Task: estimate the spin-polarised G₀W₀@HSE06 (with r2SCAN+U's spin-orbit coupling added) result for orthorhombic CuCdO$_{2}$ (Cmme) (start: HSE06).
Answer: QP band gap E$_{g}$ (G0W0/HSE06, with SOC) 2.32 eV, CBM spin splitting (G0W0+SOC, HSE06 starting point) 0.00 eV and energy of the lowest unoccupied d state above the CBM (G0W0 on HSE06, with SOC) 1.30 eV